r2SCAN+rVV10 predicts that Ta(110) on MgO(110) (rock salt structure) (remark: this method failed a lab check: a work of adhesion's change between two substrates) has a work of separation of 2.28 J/m², a work of adhesion (at most twice the metal's surface energy) of 2.28 J/m² and a contact angle of 102 degrees.
r2SCAN+rVV10 gives P4/mmm MnGa(101) covered by Fm-3m Rh(111) a work of separation of 4.60 J/m², a shortest distance across of 2.56 Å and a contact potential of 0.594 eV.
r2SCAN+rVV10 gives C2/m As2Te3(100) covered by Amm2 BaTiO3(100) a work of separation of 0.308 J/m², a shortest distance across of 2.86 Å and an interface dipole of 0.500 eV.
r2SCAN+rVV10 predicts that C2/m As2Te3(001) on R-3m Bi2Se3(0001) has a work of separation of 0.28 J/m² and a shortest distance across of 3.21 Å.
r2SCAN+rVV10 gives I4122 CdAs2(100) covered by Pm-3m TiIr3(111) (remark: this method failed a lab check: work of separation) a work of separation of 2.05 J/m².
r2SCAN+rVV10 gives I41/a BaWO4(001) covered by Cmcm NiB(110) (remark: this method failed a lab check: work of separation) a work of separation of 0.776 J/m².
r2SCAN+rVV10 predicts that P42/mnm TiO2(100) covered by P4/mmm MnPt(101) (remark: this method failed a lab check: work of separation) has a work of separation of 1.35 J/m².
r2SCAN+rVV10 gives Pnma GdScO3(001) covered by Fm-3m Au(110) (remark: this method failed a lab check: work of separation) a work of separation of 1.21 J/m².
r2SCAN+rVV10 predicts that the In(101)/NbB(111) interface has a work of separation of 2.30 J/m², a work of adhesion (at most twice the metal's surface energy) of 1.03 J/m², a contact angle of 0 degrees and a spacing of 2.12 Å.
r2SCAN+rVV10 predicts that P63/mmc WS2(0001) covered by Im-3m Fe(110) (remark: this method failed a lab check: work of separation) has a work of separation of 1.28 J/m².
r2SCAN+rVV10 predicts that I4/mmm Pt2Si(100) covered by P213 CoSi(100) has a work of separation of 2.98 J/m², a shortest distance across of 2.22 Å and a contact potential of -0.71 eV.
r2SCAN+rVV10 predicts that Pbca HfO2(011) covered by C2/c Ta2O5(100) has a work of separation of 1.97 J/m², a shortest distance across of 2.02 Å and an interface dipole of 0.95 eV.
r2SCAN+rVV10 gives Pmc21 InGaN2(010) [wurtzite (10-10)] covered by Cmcm CaTi2O4(001) (remark: this method failed a lab check: work of separation) a work of separation of 2.03 J/m².
r2SCAN+rVV10 predicts that Pm-3m CsPbF3(100) covered by Fm-3m KCl(100) has a work of separation of 0.291 J/m², a shortest distance across of 2.65 Å and an interface dipole of 0.947 eV.
r2SCAN+rVV10 predicts that Fm-3m LuS(100) covered by P42/mnm TaO2(100) has a work of separation of 1.50 J/m², a shortest distance across of 2.09 Å and a contact potential of 2.35 eV.
r2SCAN+rVV10 predicts that Fd-3m Si(100) on I41/amd NbBO4(110) has a work of separation of 1.45 J/m², a shortest distance across of 1.67 Å and an interface dipole of -0.67 eV.
r2SCAN+rVV10 gives F-43m ZnS(111)A covered by P-3m1 PtSe2(0001) (remark: this method failed a lab check: work of separation) a work of separation of 0.49 J/m².
r2SCAN+rVV10 gives C2/c ZrMo2O8(20-1) covered by R-3m TlSbTe2(0001) a work of separation of 0.32 J/m², a shortest distance across of 2.67 Å and an interface dipole of -1.29 eV.
r2SCAN+rVV10 gives Fm-3m SrO(100) on Pmc21 AlInN2(010) [wurtzite (10-10)] a work of separation of 1.07 J/m², a shortest distance across of 2.24 Å and an interface dipole of -2.40 eV.
r2SCAN+rVV10 predicts that P42/nmc ZrO2(001) covered by P6/mmm ZrB2(11-20) (remark: this method failed a lab check: work of separation) has a work of separation of 2.34 J/m².
r2SCAN+rVV10 gives C2/c Nb2O5(100) covered by R-3m PdCoO2(0001) (remark: this method failed a lab check: work of separation) a work of separation of 2.20 J/m².
r2SCAN+rVV10 gives I4/mmm NbGa3(001) on Im-3m W(110) a work of separation of 4.77 J/m², a shortest distance across of 2.58 Å and a contact potential of -0.573 eV.
r2SCAN+rVV10 gives Immm K2PtS2(001) covered by F-43m ZnS(110), lattice match 3 a work of separation of 0.254 J/m², a shortest distance across of 3.24 Å and an interface dipole of 1.02 eV.
r2SCAN+rVV10 predicts that Cmcm YBO3(100) covered by I4/m Nb21S8(100) (remark: this method failed a lab check: work of separation) has a work of separation of 1.31 J/m².
r2SCAN+rVV10 predicts that P21/c BaO2H2(10-1) covered by Fddd RuAl2(001) has a work of separation of 1.24 J/m², a shortest distance across of 1.64 Å and an interface dipole of 3.12 eV.
r2SCAN+rVV10 gives P-4m2 InGaSb2(112) [zincblende (110)] on Fddd Sc2S3(001) a work of separation of 0.39 J/m², a shortest distance across of 2.68 Å and an interface dipole of -0.05 eV.
r2SCAN+rVV10 predicts that I-42d AgGaSe2(101) covered by F-43m ZrCoBi(110) has a work of separation of 1.38 J/m², a shortest distance across of 2.29 Å and an interface dipole of -1.06 eV.
r2SCAN+rVV10 gives F-43m ZnSe(110) covered by P-4m2 AlInP2(100) [zincblende (110)] a work of separation of 1.66 J/m², a shortest distance across of 2.31 Å and an interface dipole of 0.135 eV.
r2SCAN+rVV10 gives Pmmn CuTe(001) on F-43m BN(110) (remark: this method failed a lab check: work of separation) a work of separation of 0.31 J/m².
r2SCAN+rVV10 gives Fm-3m Mg2Si(110) covered by Fm-3m MgO(100) a work of separation of 0.505 J/m², a shortest distance across of 2.08 Å and an interface dipole of -1.32 eV.
r2SCAN+rVV10 gives P63/m LaBr3(10-11) covered by P-3m1 La2O2Se(01-11) a work of separation of 0.55 J/m², a shortest distance across of 2.14 Å and an interface dipole of -0.80 eV.
r2SCAN+rVV10 gives P21/c LaVO4(010) on F-43m GaAs(110) a work of separation of 0.841 J/m², a shortest distance across of 2.00 Å and an interface dipole of -1.19 eV.